[PBEsol+DMFT at 600 K with a fixed double counting] Sm4Co3Ga16 [P4/mmm] (remark: 4f levels left out): magnetic ions' share of the states at the poorer edge of the gap by DMFT, taken as 0 if there is no gap or a wide band sets it = 0.00 %, electronic heat capacity coefficient by DMFT = 11.06 mJ/(mol K²)
[r2SCAN meta-GGA] MnCu8Ga2 [C2/m]: energy above hull = 46 meV/atom, cohesive energy = 3.70 eV/atom, states at Fermi level = 0.27 per eV per atom, unenhanced Sommerfeld coefficient = 7.0 mJ/(mol K²), density = 8.61 g/cm³
[r²SCAN+U] Mn2(HPO3)F2 [Pnma]: vibrational entropy (50 K) = 10.8 J/(mol K), vibrational entropy (100 K) = 45.0 J/(mol K), vibrational entropy (200 K) = 116.1 J/(mol K), vibrational entropy (298 K) = 173.7 J/(mol K), vibrational entropy (600 K) = 297.9 J/(mol K), vibrational entropy (1000 K) = 400.5 J/(mol K)
[r²SCAN+rVV10] Na2TlCeSe4 [P2/m]: energy above hull = 46 meV/atom, cohesive energy = 3.77 eV/atom, states at Fermi level = 0.72 per eV per atom, unenhanced Sommerfeld coefficient = 13.52 mJ/(mol K²), density = 5.61 g/cm³, formation energy with spin-orbit coupling = -1.286 eV/atom
[r²SCAN, quasi-harmonic to first order, at constant pressure, with the electrons' part, if any] V5S8 [C2/m]: heat capacity at constant pressure at 300 K by r2SCAN = 294 J/(mol K)
[r²SCAN+rVV10] Tl5Hg2I4Br5 [I4/mcm]: isochoric heat capacity (50 K) = 298 J/(mol K), isochoric heat capacity (100 K) = 366 J/(mol K), isochoric heat capacity (200 K) = 390 J/(mol K), isochoric heat capacity (298 K) = 395 J/(mol K), isochoric heat capacity (600 K) = 398 J/(mol K), isochoric heat capacity (1000 K) = 398 J/(mol K)
[DFT (PBEsol)] TiRhPdCu [Pmmm]: lowest optical phonon at the zone centre (negative if imaginary) = 143.3 cm⁻¹, mean linear thermal expansion coefficient at 300 K = 9.782 10⁻⁶/K, mean Grüneisen parameter at 300 K = 2.118, heat capacity at constant pressure at 300 K = 96.00 J/(mol K), entropy at 298.15 K = 124.00 J/(mol K)
[r2SCAN meta-GGA] Sr3Pd4Sn7 [C2/m]: energy above hull = 48 meV/atom, cohesive energy = 3.83 eV/atom, states at Fermi level = 0.42 per eV per atom, unenhanced Sommerfeld coefficient = 14.0 mJ/(mol K²), density = 7.49 g/cm³, formation energy with spin-orbit coupling = -0.641 eV/atom
[r2SCAN meta-GGA] WRu5Ga4 [P4/mmm]: energy above hull = 48 meV/atom, cohesive energy = 5.37 eV/atom, states at Fermi level = 0.77 per eV per atom, unenhanced Sommerfeld coefficient = 18.2 mJ/(mol K²), density = 11.68 g/cm³, formation energy with spin-orbit coupling = -0.284 eV/atom
[r2SCAN meta-GGA] NbCoNi6 [C2/m]: energy above hull = 59 meV/atom, cohesive energy = 4.97 eV/atom, states at Fermi level = 0.80 per eV per atom, unenhanced Sommerfeld coefficient = 15.12 mJ/(mol K²), density = 9.20 g/cm³
[PBEsol+DMFT] TaTiC2 [Pmmn]: electronic heat capacity coefficient γ = 3.080 mJ/(mol K²)
[r2SCAN meta-GGA] Rh8Ir2Pt [C2/m]: energy above hull = 1 meV/atom, cohesive energy = 5.79 eV/atom, states at Fermi level = 1.16 per eV per atom, unenhanced Sommerfeld coefficient = 30.0 mJ/(mol K²), density = 15.19 g/cm³, formation energy with spin-orbit coupling = -0.034 eV/atom
[r²SCAN, harmonic, at constant volume] Sr3Rh2Sb2 [Pbcm]: harmonic heat capacity at 298 K by r2SCAN = 170.1 J/(mol K)
[r2SCAN meta-GGA] PbGeSi4 [Imm2]: lowest optical phonon at the zone centre (negative if imaginary) = 62.34 cm⁻¹, mean linear thermal expansion coefficient at 300 K = 4.023 10⁻⁶/K, mean Grüneisen parameter at 300 K = 0.585, heat capacity at constant pressure at 300 K = 129.12 J/(mol K), entropy at 298.15 K = 161.46 J/(mol K)
[r²SCAN+rVV10] Pu2HBr3 [C2/m]: energy above hull = 34 meV/atom, cohesive energy = 3.85 eV/atom, states at Fermi level = 0.63 per eV per atom, unenhanced Sommerfeld coefficient = 8.88 mJ/(mol K²), density = 7.67 g/cm³, formation energy with spin-orbit coupling = -1.421 eV/atom
[r²SCAN, harmonic, at constant volume] InVO4 [P21]: harmonic heat capacity at 298 K by r2SCAN = 110.4 J/(mol K)